DFT results

| Crystal | Symmetry | Theory | Result |
|---|---|---|---|
| Sc2Co2Al | Immm | r2SCAN | unit cell volume 158.1 Å³; number of formula units Z 2 |
| SiSn | Amm2 | GFN1-xTB (tight binding) | volume of the unit cell 415.6 Å³; number of atoms in the cell 16; volume per atom 25.97 Å³ |
| Ge2La5Sb2 | Cmce | r2SCAN+rVV10 | volume of the unit cell (36 atoms) 1120 Å³ |
| HfN2Ti3 | Imma | optB88-vdW | unit cell volume (24 atoms) 315.8 Å³ |
| α-quartz silica | P3221 | rigid-ion Morse (force field) | cell volume (Z = 3) 114.1 Å³ |
| BaMg2S3 | Cmcm | r2SCAN | conventional cell volume 630.2 Å³; number of formula units Z 4 |
| In4BAs5 | R3m | HSE06 | volume of the unit cell (hexagonal axes) 767.4 Å³; number of formula units Z 3; volume per atom 25.58 Å³ |
| As3CsMn4 | P4/mmm | PBE | cell volume V 180.2 Å³; number of formula units Z 1 |
| O4SiSn | C2/m | PBEsol | unit-cell volume 460.7 Å³; number of formula units Z 4; volume per atom 19.19 Å³ |
| fluorite zirconia | - | PBE | unit cell volume 132.8 Å³; number of atoms in the cell 12 |
| O9ScTa3 | Pnma | r2SCAN | unit cell volume (Z = 4) 579.9 Å³ |
| CaN2Zr | R-3m | AM05 | unit-cell volume (hexagonal axes, 12 atoms) 156.4 Å³ |
| Y6Ni2Cu | Immm | PBEsol | cell volume V (Z = 4) 834.5 Å³; volume per atom 23.18 Å³ |
| IrNi3Ti4 | R-3m | PET-OMat-S (machine-learned potential) | volume of the conventional unit cell (hexagonal axes) 334.8 Å³; number of formula units Z 3; volume per atom 13.95 Å³ |
| Heusler InMgNi2 | - | TM | volume of the unit cell 226.0 Å³; number of formula units Z 4 |
| Al2Au3Sc | P4/mmm | r2SCAN | unit cell volume 102.6 Å³; number of atoms in the cell 6 |
| Al5Se8 | F-43m | r2SCAN+rVV10 | unit-cell volume (Z = 4) 1124 Å³ |
| CuAuZn | I4mm | r2SCAN | unit cell volume (Z = 2) 85.08 Å³ |
| BBiSc3 | Pm-3m | r2SCAN | unit cell volume (Z = 1) 102.1 Å³; volume per atom 20.42 Å³ |
| BIBO (bismuth triborate) | - | HSE06 | volume of the unit cell 236.8 Å³; number of formula units Z 2; volume per atom 11.84 Å³ |
| Ag2O8Te3 | P-1 | r2SCAN | cell volume 390.3 Å³; number of atoms in the cell 26 |
| Co2NbV | P4/mmm | HSE06 | cell volume (Z = 1) 49.89 Å³ |
| Ba2Ca4Mg3Sr3 | C2/m | HSE06 | unit-cell volume (Z = 2) 1066 Å³ |
| Hf4N4Nb | I4/m | r2SCAN+SOC | unit cell volume (18 atoms) 225.8 Å³; volume per atom 12.55 Å³ |